Simulation summary

[PBEsol] Hf3 Ru4 Si1 [Im-3m]: mean linear thermal expansion coefficient at 300 K = 6.933 10⁻⁶/K, mean Grüneisen parameter at 300 K = 1.872, heat capacity at constant pressure at 300 K = 190.24 J/(mol K), entropy at 298.15 K = 250.88 J/(mol K)